Calculated properties

- ordered ScSb0.5P0.5 (P6_3/mmc), 121Sb nuclear gamma resonance (NGR) spectrum: r²SCAN Sb IS vs. InSb 1.06 mm/s, antimony nuclear quadrupole coupling e²Qq 2.29 mm/s, Vzz(Sb) -5.22 ×10²¹ V/m², quadrupole asymmetry parameter for antimony 0.00
- ScPd2Sb (Fm-3m), 121Sb nuclear gamma resonance (NGR) spectrum: r²SCAN Sb IS vs. InSb 2.09 mm/s, antimony nuclear quadrupole coupling e²Qq 0.00 mm/s
- Nb6AlSb (Pm-3), 121Sb Mössbauer spectrum: r²SCAN Sb IS vs. InSb 3.14 mm/s, antimony nuclear quadrupole coupling e²Qq 0.00 mm/s
- Rb3SbSe3 (P213), 121Sb Mössbauer spectrum: r2SCAN+rVV10 Sb IS vs. InSb -2.64 mm/s, antimony nuclear quadrupole coupling e²Qq 10.36 mm/s, Vzz(Sb) -23.6 ×10²¹ V/m², quadrupole asymmetry parameter for antimony 0.00
- La3Rh4Bi2Sb2 (P-3m1), 121Sb nuclear gamma resonance (NGR) spectrum: r²SCAN Sb IS vs. InSb 1.52 mm/s, antimony nuclear quadrupole coupling e²Qq -3.36 mm/s, Vzz(Sb) 7.65 ×10²¹ V/m², quadrupole asymmetry parameter for antimony 0.00
- Sr2Sc2Sb2S (I4/mmm), 121Sb nuclear gamma resonance (NGR) spectrum: r2SCAN+rVV10 Sb IS vs. InSb 1.51 mm/s, antimony nuclear quadrupole coupling e²Qq 0.90 mm/s, Vzz(Sb) -2.06 ×10²¹ V/m², quadrupole asymmetry parameter for antimony 0.00
- IrBiSb (P21/c), 121Sb Mössbauer spectrum: r²SCAN Sb IS vs. InSb 0.29 mm/s, antimony nuclear quadrupole coupling e²Qq 7.68 mm/s, Vzz(Sb) -17.5 ×10²¹ V/m², quadrupole asymmetry parameter for antimony 0.51
- PtAuSb (C2/m), 121Sb nuclear gamma resonance (NGR) spectrum: r²SCAN Sb IS vs. InSb -1.38 mm/s, antimony nuclear quadrupole coupling e²Qq 1.95 mm/s, Vzz(Sb) -4.46 ×10²¹ V/m², quadrupole asymmetry parameter for antimony 0.36
- InSbF4 (P21/c), 121Sb Mössbauer spectrum: r2SCAN+rVV10 Sb IS vs. InSb -6.32 mm/s, antimony nuclear quadrupole coupling e²Qq 15.07 mm/s, Vzz(Sb) -34.4 ×10²¹ V/m², quadrupole asymmetry parameter for antimony 0.11
- GdSbBr6 (C2), 121Sb nuclear gamma resonance (NGR) spectrum: r2SCAN+rVV10 Sb IS vs. InSb -9.74 mm/s, antimony nuclear quadrupole coupling e²Qq 0.20 mm/s, Vzz(Sb) -0.44 ×10²¹ V/m², quadrupole asymmetry parameter for antimony 0.46
- V3Sb(PO4)4 (Pm), 121Sb nuclear gamma resonance (NGR) spectrum: r²SCAN Sb IS vs. InSb -10.87 mm/s, antimony nuclear quadrupole coupling e²Qq 4.57 mm/s, Vzz(Sb) -10.4 ×10²¹ V/m², quadrupole asymmetry parameter for antimony 0.53